Computed values

Task: estimate the r2SCAN result for Ca3NiPd2Pt6 [R-3m].
Answer: mean Bader basin volume (Ca) 12.8 Å³, mean Bader basin volume (Ni) 13.0 Å³, mean Bader basin volume (Pd) 17.9 Å³ and mean Bader basin volume (Pt) 21.2 Å³

Q: What does PBE0 give for BaMnO3 [P63mc] (on the r2SCAN+U structure)?
A: The theoretical least direct gap is 4.65 eV.

Task: estimate the r2SCAN+rVV10 result for FrBiTe2 [R-3m].
Answer: field gradient Vzz (Fr) -26.1 ×10²¹ V/m², field gradient's asymmetry (Fr) 0.00, field gradient Vzz (Bi) 1.48 ×10²¹ V/m², field gradient's asymmetry (Bi) 0.00, quadrupole coupling size (Bi) 15.1 MHz and highest NQR line (Bi) 2.52 MHz

Q: What does r2SCAN with HSE06 band edges give for Pt3Ir/HfO2 (remark: a learned potential made the glass; doubtful)?
A: The hole barrier is 2.875 eV.

Q: What does r2SCAN give for Gd4CoCd [F-43m]?
A: The bulk modulus is 50 GPa.

Q: What does Eliashberg theory (on r2SCAN's linear response, with PBEsol's spin-orbit correction) give for rock-salt ScBi [Fm-3m]?
A: The Sommerfeld coefficient γ in r2SCAN, with any correction for spin-orbit coupling is 0.92 mJ/(mol K²), the superconducting temperature by anisotropic Eliashberg theory in r2SCAN, with any correction for spin-orbit coupling is 0.0 K, the electron-phonon coupling λ is 0.11, the superconducting temperature by isotropic Eliashberg theory is 0.0 K, the product of λ and the phonons' mean square energy in r2SCAN, with any correction for spin-orbit coupling is 38 meV² and the logarithmic mean energy of the phonons that couple in r2SCAN, with any correction for spin-orbit coupling is 14.6 meV.

Q: What does r2SCAN+rVV10 give for cubic TiC(100) on top of cubic LiBr(100) (remark: this method failed a lab check: work of separation)?
A: The work of separation is 0.33 J/m².

Q: What does r2SCAN give for Fe3Co7 [C2/m]?
A: The bulk modulus is 201 GPa.

Q: What does HSE06 give for pyrochlore Sm2Tc2O7?
A: The electronic permittivity is 5.31, the refractive index is 2.31, the birefringence is 0.000, the reflectance below the gap is 0.156 and the electronic polarisability is 19.6 Å³ per formula unit.

Task: estimate the r2SCAN result for Sc2HfP [Cmcm].
Answer: elastic constant (C11) 194 GPa, elastic constant (C12) 55.4 GPa, elastic constant (C13) 66.2 GPa, elastic constant (C22) 148 GPa, elastic constant (C23) 54.4 GPa and elastic constant (C33) 194 GPa

Q: What does r2SCAN give for Eu2O2S [P-3m1]?
A: The electrons per atom (filled shells, S 3p) is 4.6 and the band centre from the Fermi level (filled shells, S 3p) is -1.68 eV.

Task: estimate the r2SCAN result for a (100)-oriented surface of LaRh4In6 [I-42m] (film 10.3 angstroms in thickness).
Answer: work function 4.10 eV

Task: estimate the r2SCAN result for K2AgSbO4 [I-4] (biaxial ε_∥ = -1%, (001) plane).
Answer: lowest optical phonon at the zone centre (negative if imaginary) -32.74 cm⁻¹

Q: What does PBEsol give for Au2AgIn [C2/m]?
A: The formation energy is -0.14 eV/atom.

Task: estimate the HSE06 result for Ta2W2Ru [Fmmm].
Answer: theoretical band gap 0.00 eV

Task: estimate the r2SCAN result for FeRh4ZnAl2 [P4/mmm].
Answer: log moment slope with log volume 0.32 and hydrostatic bulk modulus 212 GPa

Task: estimate the r2SCAN result for a (10-10)-oriented surface of wurtzite gallium(III) nitride (terminated by GaN over GaN).
Answer: theoretical gap at face 2.18 eV

Task: estimate the SevenNet-0 (machine-learned potential) result for Sr2RuGaO6 [Fm-3m] (remark: not the ground state).
Answer: lowest optical phonon at the zone centre (negative if imaginary) -147.8 cm⁻¹

Q: What does HSE06 give for Cr3Rh [Pm-3m]?
A: The theoretical band gap is 0.00 eV.
In the lab, Cr3Rh (A15, Pm-3n) shows a band gap of 0 eV (a metal, no gap).

Q: What does r2SCAN give for KAu4Ga6 [I4/mmm]?
A: The density is 9.19 g/cm³, the energy above competing phases is 28 meV/atom, the cohesive energy is 3.13 eV/atom and the states at Fermi level is 0.39 per eV per atom.

Q: What does r2SCAN give for SnSbO4 [I4_1md]?
A: The unscreened plasma energy of free electrons is 1.85 eV, the least unscreened plasma energy over polarisations is 1.09 eV, the lowest plasmon is 1.65 eV, the width of clear window above plasmon is 0.25 eV, the sunlight absorbed by an opaque piece is 71 % and the daylight through a 10 nm film is 73 %.

Q: What does r2SCAN+rVV10 give for CHN5O2 [P2_1]?
A: The hole mass (along b) is 31 m_e and the hole mass (at 2° from the normal to the ab plane) is 39 m_e.

Q: What does r2SCAN+U and HSE06 give for Ba2YFe3O8 [P4/mmm]?
A: The static dielectric constant is 22.8.

Q: What does HSE06 give for AgInSn2 [P4/mmm] (+2.25% shear strain between [100] and [001])?
A: The lowest optical phonon at the zone centre (negative if imaginary) is 30.94 cm⁻¹.